DFT results

crystal	symmetry	theory	result
CsO3Cl	Pnma	r2SCAN	unit cell volume (20 atoms) 438.0 Å³; volume per atom 21.90 Å³
monoclinic AsTaO4	No. 8	SevenNet-l3i5 (machine-learned potential)	unit-cell volume 173.1 Å³; number of formula units Z 2; volume per atom 14.43 Å³
HfSnGeSi3N8	Pm	PBE	unit cell volume (14 atoms) 180.3 Å³; volume per atom 12.88 Å³
rhombohedral Ni4In3SnO12	No. 146	r2SCAN	volume of the conventional unit cell (hexagonal axes) 641.4 Å³; number of formula units Z 3
monoclinic Hg2Ge2P3As	No. 5	LDA	volume of the conventional unit cell 355.2 Å³; number of formula units Z 2
orthorhombic Na2PtS2	No. 71	HSE12s+SOC	unit cell volume (10 atoms) 200.1 Å³
monoclinic InGa2AlAsN3	No. 8	PBEsol	unit cell volume (Z = 2) 258.9 Å³
orthorhombic Nb5Pb	No. 65	PET-OMAD-S (machine-learned potential)	cell volume V 220.7 Å³; number of atoms in the cell 12
trigonal Pd3P2S8	No. 164	vdW-DF2	unit cell volume 342.3 Å³; number of atoms in the cell 13
tetragonal CsBaInP2	No. 115	LDA	cell volume V (5 atoms) 194.2 Å³
AgInGe2O6	R3	r2SCAN	conventional cell volume (hexagonal axes, 30 atoms) 314.4 Å³; volume per atom 10.48 Å³
rhombohedral ordered AlP0.6As0.4	No. 160	PBEsol	cell volume (hexagonal axes, 30 atoms) 641.5 Å³; volume per atom 21.38 Å³